DFT results

Formula  Symmetry  System  Method  Remark  Result
cubic Sc2O3  Ia-3  Mg–vacancy defect pair (Mg(Sc)–Vac(Sc))  DFT-HSE06  -  binding energy E_b for neutral pair from neutral constituents (positive if bound) 1.00 eV
hexagonal GeO2  -  oxygen divacancy (Vac(O)–Vac(O))  DFT-HSE06  v_O–v_O(+2) may not be converged  binding energy E_b for (Vac(O)-Vac(O))^2+ from Vac(O)^0 + Vac(O)^2+ (positive if bound) 0.56 eV
c-Si  -  Bi–Sb defect pair (Bi(Si)–Sb(Si))  DFT-HSE06  -  binding energy E_b for (Bi(Si)-Sb(Si))^2+ from Bi(Si)^+ + Sb(Si)^+ (positive if bound) -0.50 eV; binding energy E_b for (Bi(Si)-Sb(Si))^+ from Bi(Si)^0 + Sb(Si)^+ (positive if bound) -0.19 eV; binding energy E_b for (Bi(Si)-Sb(Si))^0 from Bi(Si)^0 + Sb(Si)^+ + e⁻ (positive if bound) 0.09 eV
α-quartz SiO2  P3221  Ga–Cu defect pair (Ga(Si)–Cu(i))  DFT-r2SCAN  the host may rearrange around Ga_Si–Cu_i(-2); the host may rearrange around Cu_i(-1)  binding energy E_b for (Ga(Si)-Cu(i))^2- from Ga(Si)^- + Cu(i)^- (positive if bound) -0.14 eV
alpha-Al2O3  R-3c  N on O's site next to interstitial Cu  DFT-HSE06  N_O–Cu_i(+5) may not be converged; N_O(+4) may not be converged  binding energy E_b for E_F at the VBM (positive if bound) -2.64 eV
rock salt MgO  -  Li–Na defect pair (Li(Mg)–Na(Mg))  DFT-HSE06  -  binding energy E_b for (Li(Mg)-Na(Mg))^0 from Li(Mg)^0 + Na(Mg)^0 (positive if bound) 0.51 eV; binding energy E_b for (Li(Mg)-Na(Mg))^- from Li(Mg)^0 + Na(Mg)^- (positive if bound) 0.20 eV; binding energy E_b for (Li(Mg)-Na(Mg))^2- from Li(Mg)^- + Na(Mg)^- (positive if bound) -0.46 eV
wurtzite BeO  -  beryllium divacancy (Vac(Be)–Vac(Be))  DFT-r2SCAN  v_Be–v_Be(+2) can rearrange into a lower defect; v_Be–v_Be can rearrange into a lower defect  binding energy E_b for (Vac(Be)-Vac(Be))^2+ from Vac(Be)^+ + Vac(Be)^+ (positive if bound) -0.49 eV
wurtzite AlN  P63mc  Be–Mg defect pair (Be(Al)–Mg(Al))  DFT-HSE06  -  binding energy E_b for E_F at the VBM (positive if bound) 0.22 eV; binding energy E_b for E_F at midgap (positive if bound) -0.55 eV; binding energy E_b for E_F at the CBM (positive if bound) -0.55 eV; binding energy E_b for neutral pair from neutral constituents (positive if bound) 0.17 eV
monoclinic ZrO2  P21/c  C on O's site next to interstitial H  DFT-HSE06  -  binding energy E_b for E_F at midgap (positive if bound) 0.72 eV; binding energy E_b for E_F at the CBM (positive if bound) -0.28 eV; binding energy E_b for neutral pair from neutral constituents (positive if bound) 3.30 eV
B3 AlAs  -  O–vacancy defect pair (O(As)–Vac(As))  DFT-r2SCAN  the host may rearrange around O_As–v_As(+1); O_As–v_As can rearrange into a lower defect  binding energy E_b for (O(As)-Vac(As))^+ from O(As)^+ + Vac(As)^0 (positive if bound) 0.92 eV
HfZrO4  Pc  Al–Si defect pair (Al(Zr)–Si(Hf)), ordered alloy  DFT-r2SCAN  -  binding energy E_b for (Al(Zr)-Si(Hf))^0 from Al(Zr)^- + Si(Hf)^+ (positive if bound) 0.65 eV; binding energy E_b for (Al(Zr)-Si(Hf))^- from Al(Zr)^- + Si(Hf)^0 (positive if bound) 0.55 eV
monoclinic HfO2  -  Sc–Sr defect pair (Sc(Hf)–Sr(Hf))  DFT-HSE06  the host may rearrange around Sc_Hf–Sr_Hf(0); the host may rearrange around Sc_Hf(+1); the host may rearrange around Sr_Hf(+2)  binding energy E_b for Fermi level at the host's own trapped hole's level (positive if bound) 0.06 eV